Sc2NiB2 (Immm) by r²SCAN => magnetic moment 0.00 μB per formula unit